{"compound": "rhombohedral sodium lanthanum oxide", "space_group": "R-3m", "method": "HSE06@PBE", "theoretical smallest direct gap [eV]": 5.933}